* AgSbF6 (Ia-3), vacant fluorine site: r²SCAN with HSE06 band edges number of unpaired spins in charge state +1 0.00, number of unpaired spins in charge state 0 1, number of unpaired spins in charge state -1 0.00
* Cd(HF)(AsF6)2 (P21/c), F vacancy, site 4e at 0.35 0.72 0.16: r²SCAN with HSE06 band edges (remark: From another starting structure this defect rearranged the whole cell, so a lower form exists, its energies are upper limits, and its levels may be wrong) number of unpaired spins in charge state +1 0.00, number of unpaired spins in charge state 0 1, number of unpaired spins in charge state -1 0.00
* cation-ordered wurtzite Zn3WN4, nitrogen-on-zinc antisite, at (0.25, 0.33, 0.5) on the 4b Wyckoff position: r²SCAN with HSE06 band edges number of unpaired spins in charge state +3 0.00, number of unpaired spins in charge state +1 0.00, number of unpaired spins in charge state 0 1, number of unpaired spins in charge state -1 0.00, number of unpaired spins in charge state -2 1, number of unpaired spins in charge state -3 0.00
* clinoenstatite (MgSiO3) (P2_1/c), nitrogen dopant on an oxygen site, atomic position 4e: 0.39, 0.22, 0.51: r²SCAN with HSE06 band edges number of unpaired spins in charge state +1 0.00, number of unpaired spins in charge state 0 1, number of unpaired spins in charge state -1 0.00
* Rb4Mg3H10 (Cmce), cobalt dopant on a magnesium site, crystallographic site 4a located at 0, 0, 0: r²SCAN with HSE06 band edges (remark: further charges may be stable) number of unpaired spins in charge state +1 0.00, number of unpaired spins in charge state 0 1, number of unpaired spins in charge state -1 2
* CuAlTeS (Cc), N on S's site: r²SCAN with HSE06 band edges (remark: further charges may be stable) number of unpaired spins in charge state 0 1, number of unpaired spins in charge state -1 0.00
* SrS3 (P-42_1m), arsenic dopant on a sulfur site, 2c site (0, 0.5, 0.19): r²SCAN with HSE06 band edges (remark: further charges may be stable) number of unpaired spins in charge state 0 1, number of unpaired spins in charge state -1 0.00
* Ba2Ga6O11 (Pnnm), native gallium interstitial: r²SCAN with HSE06 band edges number of unpaired spins in charge state +3 0.00, number of unpaired spins in charge state +1 0.00, number of unpaired spins in charge state 0 1